Computed values

Ni2In-type MnPtGa
functional: GGA-PBEsol
average phonon-limited current spin polarization: 47 %
highest spin polarisation of the phonon-limited conductivity along any direction: 69 %
magnitude of the mean spin polarization P of the phonon-limited conductivity: 47 %
smallest principal value of the phonon-limited resistivity tensor at 300 K: 12.56 uOhm cm